Simulation summary

Ag5Cu3 (P4/mmm); EAM (force field); conventional cell volume (8 atoms) 120.5 Å³
Al3NbNi2 (P4/mmm); LDA; conventional cell volume 77.27 Å³; number of formula units Z 1; volume per atom 12.88 Å³
polar orthorhombic O2Zr; r2SCAN+rVV10; conventional cell volume 135.7 Å³; number of atoms in the cell 12
FeNi3 (Pmmn); EAM (force field); conventional cell volume (Z = 2) 84.36 Å³; volume per atom 10.54 Å³
AgBaMgSr (Amm2); r²SCAN; conventional cell volume 307.4 Å³; number of formula units Z 2
CuRhZr2 (P2_1/m); r²SCAN; conventional cell volume 143.0 Å³; number of formula units Z 2; volume per atom 17.88 Å³
MoO7Te2 (P2_1/c); r2SCAN+rVV10; conventional cell volume (40 atoms) 576.0 Å³
LiMgP (P-43m); r2SCANh; conventional cell volume 218.0 Å³; number of formula units Z 4
Cu2ScSi2Y (Imm2); HSE; conventional cell volume 418.0 Å³; number of formula units Z 4; volume per atom 17.42 Å³
ordered CdS0.2Se0.8 (R3m); GGA-PBEsol; conventional cell volume (hexagonal axes, 30 atoms) 825.9 Å³
FeMn (P4/mmm); r²SCAN; conventional cell volume (2 atoms) 20.34 Å³
Ga4N3P (P3m1); GFN1-xTB (tight binding); conventional cell volume 124.4 Å³; number of atoms in the cell 8
InN3Sc2 (I4/mmm); PET-MAD-S 1.6 (machine-learned potential); conventional cell volume 141.1 Å³; number of atoms in the cell 12; volume per atom 11.76 Å³
CaGe2Pt2 (P4/nmm); GGA-PBEsol; conventional cell volume (10 atoms) 184.7 Å³
Ga2InS4 (Pm); r2SCAN+D3(BJ); conventional cell volume 283.0 Å³; number of formula units Z 2; volume per atom 20.21 Å³
Hf2TiSiO8 (I-4m2); SevenNet-0 (machine-learned potential); conventional cell volume 279.6 Å³; number of atoms in the cell 24; volume per atom 11.65 Å³